We ran r2SCAN shifted to the HSE06 gap on SrCaCuO₃ (Imm2) and found that its calculated E_onset − E_g is 0.31 eV, its direct-transition absorption onset at α = 10 × 10⁴ cm⁻¹ is 3.53 eV, its direct optical absorption coefficient α at λ = 589 nm is 0.00 per μm and its theoretical maximum power conversion efficiency of a 0.5 μm thick solar cell from direct absorption is 1.0 %. We ran r2SCAN meta-GGA on CaRuGa₂(100) (Pnma) (t_film = 11.0 Å) and found that its WF is 4.11 eV. We ran r2SCAN + SOC on C₆H₁₀O₃ (P3₂) and found that its valence-band spin splitting is 0.00 meV and its magnitude of the conduction-band spin splitting is 0.00 meV. We ran r2SCAN meta-GGA on Ti₄MnGa₃ (Pmm2) and found that its relative change in magnetic moment per unit volumetric strain, (dM/M)/(dV/V) is 1.82 and its bulk modulus B is 112 GPa. We ran r2SCAN meta-GGA on CsLaTiO₄ (P2₁/m) and found that its formation enthalpy is -3.15 eV atom⁻¹. When Si₂N₂O(110) with a 1T'-MoTe₂(001) overlayer is calculated with r2SCAN+rVV10 with HSE06 band edges (remark: this method failed a lab check: a barrier's change between two metals on one substrate), the Schottky barrier height for electrons is 4.35 eV and the Schottky barrier height for holes is 2.30 eV. When Nb₁₀Si₇ (P3̄1m) is calculated with DFT (PBEsol), the softest optical mode frequency at q = 0 (negative if unstable) is 127.4 cm⁻¹. We ran r2SCAN+rVV10 with HSE06 band edges on Fm-3m Ir(111) on Fm-3m HfO2(111) (remark: this method failed a lab check: a barrier's change between two metals on one substrate) and found that its Schottky barrier height for electrons is 2.64 eV and its Schottky barrier height for holes is 2.79 eV. We ran r2SCAN meta-GGA on Ca₂LaY (P4mm) and found that its avg. Bader vol. (Ca) is 28.3 Å³, its avg. Bader vol. (La) is 48.1 Å³ and its avg. Bader vol. (Y) is 51.4 Å³. When Cr₂HfZr₂S₈ (C2/m) is calculated with DFT (PBEsol), the formation enthalpy is -1.24 eV atom⁻¹. We ran HSE06 hybrid DFT on F replacing O paired with N replacing O in cassiterite (tin dioxide) (remark: F_O–N_O(+6) can rearrange into a lower defect; F_O–N_O(+6) may not be converged; F_O–N_O(+5) may not be converged; the host may rearrange around F_O–N_O(+5); the host may rearrange around F_O–N_O(+6)) and found that its (6+/5+) transition level above the valence band is 0.18 eV and its (6+/5+) transition level below the conduction band is 2.66 eV. When Tl2Pt(CN)4 (P21/c) is calculated with r2SCAN meta-GGA, the hole effective mass along b is 1.6 m₀, the hole mass along the a-axis is 4.0 m₀ and the hole effective mass perpendicular to the ab plane is 7.0 m₀. We ran r2SCAN+rVV10 shifted to the HSE06 gap on CsRbSiTe₂Se (C2/m) and found that its refractive index n_b at 589 nm is 2.09, its n(589 nm) at 62° from c is 2.30 and its refractive index at 589 nm for light polarized at 24° to a is 2.38. When C49 TiSi2 (Cmcm) (+4.5% uniaxial strain along [001], other dimensions held) is calculated with r2SCAN meta-GGA, the softest optical mode frequency at q = 0 (negative if unstable) is 184.3 cm⁻¹. We ran r2SCAN meta-GGA on CoGaSn2Te (P4/mmm) and found that its C11 is 133 GPa, its C12 is 56.1 GPa, its C13 is 39.3 GPa, its C33 is 141 GPa, its C44 is 35.5 GPa and its C66 is 39.4 GPa. When La₃Pd₂₀Ge₆ (Fm3̄m) is calculated with r2SCAN meta-GGA, the L* value is 73, the a* is 6, the yellowness (b*) is 0.00 and the CIELAB chroma C* is 6. We ran r2SCAN+rVV10 on C₂₆H₃₈N₆S₂ (P1̄) and found that its C45 is 0.3 GPa, its C46 is -0.2 GPa and its C56 is 2.9 GPa. We ran r2SCAN meta-GGA on IrPSe (Pca2₁) (at a temperature of 600 K) and found that its lattice thermal conductivity κ_L is 15 W/(m·K), its isotopically pure lattice thermal conductivity is 15 W/(m·K), its κ_ph with boundary scattering for 100 nm grains is 9.0 W/(m·K), its lattice thermal diffusivity is 6.3 mm²/s, its C_V/V is 2.41 MJ/(m³ K) and its heat-capacity-weighted anharmonic linewidth-to-frequency ratio in percent is 0.46. When Ti4Ir2Zn3 (C2/m) is calculated with r2SCAN meta-GGA, the titanium 3d density of states at the Fermi energy per eV per titanium atom is 1.17, the iridium 5d density of states at the Fermi energy per eV per iridium atom is 0.26 and the zinc 3d density of states at the Fermi energy per eV per zinc atom is 0.021. When La₂WO₆ (P2/c) is calculated with r2SCAN meta-GGA, the shear elastic modulus is 57.1 GPa, the modulus of elasticity is 150 GPa, the Poisson's ratio is 0.31, the crystal density is 7.20 g/cm^3, the bulk modulus B is 129 GPa and the A_U is 0.17. When LaTi₂Ga₂ (I4/mmm) (with the lattice vectors of LaSc₂Ga₂) is calculated with DFT-LDA, the total magnetic moment per atom is 0.13 μB/atom. When the 119Sn Mössbauer spectrum of BaCaPd4Sn2 (P-6m2) is calculated with r2SCAN meta-GGA, the Sn isomer shift relative to CaSnO₃ or SnO₂ is 1.66 mm/s, the Sn quadrupole splitting is -1.41 mm/s, the V_zz(Sn) is 17.0 ×10²¹ V/m² and the η of the EFG at Sn is 0.00. When La₂AgAlTe₅ (Cmc2₁) is calculated with r2SCAN+rVV10, the isochoric specific heat capacity (298 K) is 0.207 kJ/(kg K). We ran r2SCAN meta-GGA on SrTiPd₂ (P4/mmm) and found that its Ti 3d PDOS per atom integrated over occupied states is 2.8, its occupied Ti 3d band center relative to the Fermi level is -2.14 eV, its Pd 4d PDOS per atom integrated over occupied states is 9.4 and its occupied Pd 4d band center relative to the Fermi level is -3.38 eV. We ran r2SCAN + SOC on electrons in ordered MgTe₀.₇₅Se₀.₂₅ (P4̄m2) and found that its absolute Seebeck coefficient S(T = 600 K) at doping level N = 1e+18 cm⁻³ is -410 uV/K, its absolute Seebeck coefficient S(T = 600 K) at doping level N = 1e+19 cm⁻³ is -221 uV/K and its absolute Seebeck coefficient S(T = 600 K) at doping level N = 1e+20 cm⁻³ is -87 uV/K. When CaEuPBr (R3m) is calculated with HSE06 hybrid DFT, the calculated minimum direct energy gap is 1.40 eV. We ran r2SCAN+U on NiSbF5 (P-1) and found that its nearest-neighbour Ni–F distance is 1.97 angstrom and its nearest-neighbour Sb–F distance is 1.98 angstrom. When Ti₃Au₂C₂Sb (R3m) is calculated with r2SCAN meta-GGA, the formation enthalpy is -0.64 eV atom⁻¹. When Zn₂CrV₃O₈ (R3̄) is calculated with r2SCAN+U, the Curie temperature is 69 K, the magnetic transition temperature from mean-field theory (MFT) is 141 K, the θ_CW is -116 K, the bandwidth of spin-wave excitations is 37 meV, the D_sw is 64 meV Å² and the exchange stiffness is 0.52 pJ/m. When Mg₂HgTe₃ (Cc) is calculated with r2SCAN+rVV10, the calculated minimum direct energy gap is 1.71 eV. When Al on Zn's site in ZnTi(BO3)2 (P21/c) (in the growth that favours it most) is calculated with r2SCAN with HSE06 band edges (remark: further charges may be stable), the formation energy at the VBM for charge state +1 is -3.47 eV. When Na₂AgScF₆ (R3) is calculated with r2SCAN meta-GGA, the V_zz(Ag) is 3.70 ×10²¹ V/m², the η of the EFG at Ag is 0.00, the V_zz(Sc) is 0.63 ×10²¹ V/m², the η of the EFG at Sc is 0.00, the magnitude of e²qQ/h at the Sc site is 3.33 MHz and the maximum scandium nuclear quadrupole resonance (NQR) frequency is 0.713 MHz.